{"formula": "Pb2UCoO6", "sg": "Fm-3m", "xc": "CHGNet 0.3.0 (machine-learned potential)", "cell volume V (40 atoms) [Å³]": 572.4}
{"formula": "CuSbS", "sg": "Pnma", "xc": "r²SCAN", "cell volume V (Z = 4) [Å³]": 269.8}
{"formula": "Li3Ag2Cu", "sg": "Amm2", "xc": "GGA-PBEsol", "unit cell volume (12 atoms) [Å³]": 177.3}
{"formula": "Sr2Os4GeP3", "sg": "Amm2", "xc": "GGA-PBEsol", "volume of the conventional unit cell (20 atoms) [Å³]": 354.4}
{"formula": "Fr2RbEuF6", "sg": "Fm-3m", "xc": "r²SCAN", "cell volume V (40 atoms) [Å³]": 942.4}
{"formula": "BaPBiO6", "sg": "P312", "xc": "PBEsol+U", "conventional cell volume [Å³]": 130.7, "number of atoms in the cell": 9}
{"formula": "Pb2InNbO6", "sg": "Fm-3m", "xc": "HSE", "volume of the unit cell (40 atoms) [Å³]": 548.9}
{"formula": "Hg", "sg": "P6/mmm", "xc": "r²SCAN+rVV10", "unit cell volume [Å³]": 25.08, "number of atoms in the cell": 1, "volume per atom [Å³]": 25.08}